HSE06 run on K8ZnTl10 [P4/nnc] finished: theoretical minimum direct band gap = 0.35 eV
GGA-PBEsol run on GeSi₆C [Amm2], uniaxially strained by +1.5% along [001], zero transverse strain finished: theoretical band gap = 0.00 eV
r²SCAN run on Sr2MnPd4Ge3 [P-4m2] finished: magnitude of the Mn quadrupole coupling constant = 25.5 MHz, highest NQR transition frequency for Mn = 7.66 MHz
r²SCAN run on LaRh₄Sn₆ [I-42m] finished: number of electrons in occupied 5s states per Sn atom = 1.4, tin 5s band centre (filled states only, Fermi level at zero) = -8.04 eV, number of electrons in occupied 5p states per Sn atom = 2.5, tin 5p band centre (filled states only, Fermi level at zero) = -3.53 eV
r²SCAN run on Li₂La₂Si₃ [Cmcm] finished: absorption cross section per unit volume of a small sphere in water from 400 to 700 nm = 12 μm²/μm³, absorption cross section per unit volume of a small sphere in water from 700 to 1350 nm = 5.2 μm²/μm³
r2SCAN with HSE06 band edges run on zircon-type YAsO₄ [I4₁/amd], H interstitial (Hᵢ), optimal growth conditions for forming the defect finished: energy of formation for net charge +1 with the electron chemical potential at the VBM = -2.15 eV, energy of formation for net charge 0 with the electron chemical potential at the VBM = 2.12 eV, energy of formation for net charge -1 with the electron chemical potential at the VBM = 6.06 eV
r²SCAN run on Ti₅MoGa₂ [P-4m2] finished: magnetization M = 0.27 μB/atom
r²SCAN run on Ca₂Pd₆Bi [C2/m] finished: DOS at the Fermi level (SOC included) = 0.44 per eV per atom
r2SCAN+rVV10 run on SnGeSb2 [R-3m] finished: mean atoms-in-molecules (AIM) charge on Sn = 0.32 e, mean atoms-in-molecules (AIM) charge on Ge = 0.02 e, mean atoms-in-molecules (AIM) charge on Sb = -0.17 e
r²SCAN run on YScO₂S [P4mm], at a temperature of 300 K finished: median mean free path Λ of thermal energy carriers = 53 nm, median group speed of heat-conducting phonon modes = 3.4 km/s, median heat-carrier lifetime = 14 ps
r²SCAN run on TaNbCu2Al2 [Amm2] finished: DOS at the Fermi level (SOC included) = 0.45 per eV per atom, SOC-corrected cohesive energy = 5.12 eV atom⁻¹
r2SCAN+rVV10 run on AlCl3 [C2/m] finished: conduction-band effective mass at 16° from [101] = 0.88 m₀, conduction-band effective mass at 14° from [10−1] = 1.1 m₀, m_e* along b = 1.3 m₀
r2SCAN+U run on perovskite NdNiO₃ [Pnma] finished: wavelength at the reflectance minimum = 480 nm, reflectivity at the dip wavelength = 11 %
r2SCAN shifted to the HSE06 gap run on BaGdF5 [C2/c] finished: long-wavelength index of refraction = 1.53, optical permittivity ε_opt = 2.35, refractive index at a wavelength of 589 nm = 1.54, long-wavelength birefringence = 0.016, birefringence at 589 nm = 0.016, ν_d = 110
HSE06 run on Ba₂Sr₂Mn₂TaSbO₁₁F [I4₁] finished: average altermagnetic spin splitting (HSE06) = 0.319 eV
r²SCAN run on LiZrIrSi [F-43m] finished: κ_l,avg (300 K) = 8.771 W/m·K, κ_l,avg (300 K, no isotope scattering) = 8.959 W/m·K
r²SCAN run on Ta14NbAl [Cmmm] finished: G = 58.4 GPa, E-modulus = 159 GPa, Poisson's ratio = 0.36, theoretical density = 15.4 g/cm3, bulk modulus B = 195 GPa, universal anisotropy index (5G_V/G_R + K_V/K_R − 6) = 0.28
r²SCAN run on Fe₂Ni₂Ga [R-3m] finished: magnetization M = 1.33 μB/atom
r2SCAN+rVV10 with HSE06 band edges run on B3 AlSb, H interstitial (Hᵢ), optimal growth conditions for forming the defect finished: E_form (E_F at midgap) = 1.65 eV
r²SCAN run on Ni₂Ge [P-1] finished: mean atoms-in-molecules (AIM) charge on Ni = -0.09 e, mean atoms-in-molecules (AIM) charge on Ge = 0.19 e
PET-OMat-S (machine-learned potential) run on Cr4SiN3 [P63/mmc] (remark: not the ground state) finished: lowest zone-center optical phonon frequency (negative if imaginary) = 44.10 cm-1
the bands' velocities (r2SCAN, with PBEsol's spin-orbit correction) run on HfTiMoC₃ [R-3m], spin-orbit: if heavy finished: r2SCAN plasma energy including any spin-orbit correction = 1.60 eV
HISS run on Nb₂Ru [P-3m1], at 8 GPa (remark: without LO-TO splitting) finished: highest Γ-point phonon frequency = 278 cm-1
r²SCAN run on Ba₄Zn [I4/m] finished: cell volume per atom = 51.0 Å^3/atom
r2SCAN+rVV10 shifted to the HSE06 gap run on C₁₂H₁₆OSe₂ [P-1] finished: threshold energy for direct absorption of 1 per micrometer = 4.19 eV, theoretical absorption onset energy minus bandgap = 0.32 eV, threshold energy for direct absorption of 10 per micrometer = 4.79 eV, absorption coefficient at 589 nm from direct transitions = 0.00 per μm, photovoltaic efficiency limit of a 0.5 μm film from direct optical transitions = 0.0 %
r²SCAN run on GeTcO₄ [I4₁md] finished: cell volume per atom = 10.3 Å^3/atom
r2SCAN+rVV10 run on Ti(0001)/TaN-terminated ε-TaN-structured TaN(11−21) stack (remark: this method failed its lab check) finished: interface separation energy = 4.34 J m⁻², work of adhesion W_ad (at most 2γ_metal) = 4.34 J m⁻², equilibrium contact angle = 36 deg
r2SCAN+rVV10 run on C28H22CuF12N8OP2 [C2] finished: magnetization = 0.016 T
HSE06 run on CsSrBr₃ [Pnma] finished: lowest zone-center optical phonon frequency (negative if imaginary) = 16.26 cm-1
TM run on In₄Al₂AsSb₅ [P3m1], +2% (0001) biaxial strain (remark: doubtful: the gap is so narrow that the bands may be crossed or inverted) finished: theoretical lowest direct band-gap energy E_dir = 0.042 eV
r2SCAN+U run on La3CeO4Cl4 [Pmm2] finished: Bader volume averaged over La sites = 19.0 Å3, Bader volume averaged over Ce sites = 18.5 Å3, Bader volume averaged over O sites = 12.8 Å3, Bader volume averaged over Cl sites = 26.8 Å3
r2SCAN+rVV10 run on C₉H₉NO₂S [P-1] finished: number of electrons in occupied 2p states per C atom = 2.9, occupied C 2p band center relative to the valence band maximum = -3.99 eV, number of electrons in occupied 1s states per H atom = 0.7, occupied H 1s band center relative to the valence band maximum = -4.83 eV, number of electrons in occupied 2p states per O atom = 4.8, occupied O 2p band center relative to the valence band maximum = -2.55 eV